Calculated properties

Calculations on C_i in ordered Cd0.875Zn0.125Te [F-43m] with r²SCAN+rVV10 yield a volume change on inserting one C atom of 4.6 Å3 and a change in total magnetic moment of the cell on adding one C atom of 0.00 Bohr magnetons.